Calculated properties

We ran DFT-r2SCAN on Cu$_{2}$ZnSnS$_{4}$ (space group #82) and found that its D$_{calc}$ is 4.60 g/cm3, its formation energy with respect to competing phases is 2 meV/atom and its cohesive energy (E$_{coh}$) is 3.62 eV per atom. When Cu2ZnSnS4 (I-4) is measured, the density is 4.6 g/cm³ (tetragonal). When KMg$_{2}$(BF$_{4}$)F$_{4}$ (space group #12) is calculated with DFT-r2SCAN, the formation energy per atom is -3.46 eV per atom. We ran PET-OMat-S (machine-learned potential) on InBAl$_{2}$Sb$_{4}$ (space group #82) and found that its Hill shear modulus is 29.20 GPa, its isotropic Young's modulus in the Voigt–Reuss–Hill (VRH) scheme is 74.14 GPa, its C$_{11}$ is 81.19 GPa, its C$_{12}$ is 38.84 GPa, its C$_{13}$ is 40.53 GPa and its C$_{33}$ is 79.95 GPa. When NaNF (space group P21/c) is calculated with DFT-r2SCAN, the E$_{hull}$ is 63 meV/atom, the cohesive energy (E$_{coh}$) is 4.16 eV per atom and the D$_{calc}$ is 2.12 g/cm3.